{"formula": "antiperovskite Pr3AlC", "sg": "Pm-3m", "xc": "DFT (r2SCAN)", "E_hull [meV/atom]": 36, "total density of states (TDOS) at EF [per eV per atom]": 0.40, "band value of the electronic specific heat coefficient [mJ/(mol K²)]": 4.70, "theoretical density [g/cm³]": 5.60}
{"formula": "TaVRu", "sg": "I4mm", "xc": "DFT (r2SCAN)", "E_hull [meV/atom]": 56, "E_coh [eV per atom]": 6.64, "total density of states (TDOS) at EF [per eV per atom]": 0.63, "band value of the electronic specific heat coefficient [mJ/(mol K²)]": 4.47, "theoretical density [g/cm³]": 12.37, "ΔEf with SOC [eV per atom]": -0.337}
{"formula": "Ca2La4As3N2", "sg": "I4/mmm", "xc": "r²SCAN+rVV10", "E_hull [meV/atom]": 101, "E_coh [eV per atom]": 5.12, "total density of states (TDOS) at EF [per eV per atom]": 0.25, "band value of the electronic specific heat coefficient [mJ/(mol K²)]": 6.4, "theoretical density [g/cm³]": 5.22}
{"formula": "La₄Pt₆O₁₉", "sg": "I23", "xc": "DFT (r2SCAN)", "E_hull [meV/atom]": 0.0, "E_coh [eV per atom]": 5.36, "total density of states (TDOS) at EF [per eV per atom]": 0.33, "band value of the electronic specific heat coefficient [mJ/(mol K²)]": 22.3, "theoretical density [g/cm³]": 9.05, "ΔEf with SOC [eV per atom]": -1.798}